First-principles data

We ran r2SCAN on Cs2PoO3 (space group No. 173) and found that its ΔHf is -1.40 eV atom⁻¹. We ran r2SCAN on Ni3In2S2 shandite and found that its ΔHf is -0.50 eV atom⁻¹. We ran r2SCAN on Sb4(AsO4)3(PO4) (space group P21/m) and found that its ΔHf is -1.53 eV atom⁻¹. Experimentally, VO2 (monoclinic, P21/c) has a formation enthalpy of -713.8 kJ/mol (298 K). We ran PBE on vanadium dioxide (space group No. 31) and found that its ΔHf is -2.19 eV atom⁻¹. We ran r²SCAN+U+rVV10 on Cs2NaMnBr6 (space group I4/mmm) and found that its ΔHf is -1.58 eV atom⁻¹. Experimentally, NiBi (P63/mmc) has a formation enthalpy of -7.8 kJ/mol. When nickel bismuthide (space group No. 72) is calculated with r²SCAN+rVV10, the ΔHf is 0.06 eV atom⁻¹. When Mo3Te6Br (space group No. 189) is calculated with r²SCAN+rVV10, the ΔHf is -0.22 eV atom⁻¹. We ran r2SCAN on FeRh5 (space group No. 164) and found that its ΔHf is -0.02 eV atom⁻¹. When ordered Mo0.625W0.375 (space group No. 229) is calculated with PBE, the ΔHf is 0.00 eV atom⁻¹. We ran HSE06+D3 on CuHgSeI (space group No. 33) and found that its ΔHf is -0.28 eV atom⁻¹. When IrBe2 (space group No. 129) is calculated with r2SCAN, the ΔHf is -0.42 eV atom⁻¹. When NaCa4Ta3S12 (space group No. 122) is calculated with r2SCAN, the ΔHf is -1.60 eV atom⁻¹.